DFT results

According to r2SCAN+rVV10, SrLa4Y3Se8 (R-3m) has a resistivity times mean free path along worst axis of 17.4 ×10⁻¹⁶ Ω m². At the r²SCAN level, cinnabar (HgS) shows a Frohlich mass (hole) of 1.4 m_e and a Frohlich mass (electron) of 0.59 m_e. According to r2SCAN+U, V25O32 (P1, no. 1) has a volume of 10.4 Å³/atom. According to r2SCAN+rVV10, AgPb2IBr4 (C2/m) has a nearest neighbours (Ag–Br) of 2.85 Å, a nearest neighbours (Pb–Br) of 2.99 Å and a nearest neighbours (Pb–I) of 3.34 Å. At the r2SCAN shifted to the HSE06 gap + spin-orbit coupling level, W3MoSe4S4 (P3m1, no. 156) shows a refractive index at long wavelengths of 3.45, an electronic permittivity of 11.9, a refractive index at 589 nm of 4.24, a birefringence at long wavelengths of 0.732, a birefringence at 589 nm of 1.455 and an onset of direct absorption at 1 per μm of 1.73 eV. At the r²SCAN level, ScMn2BC (Cmcm, no. 63) shows a bulk modulus of 170 GPa. At the r2SCAN+U level, Sr2Mn(BO3)2 (C2/m) (remark: without LO-TO splitting) shows a highest zone-center phonon frequency of 1258 cm-1. At the r2SCAN+rVV10 level, Ba2NiRhSi2 (P-4m2, no. 115) shows a density of 5.07 g/cm³.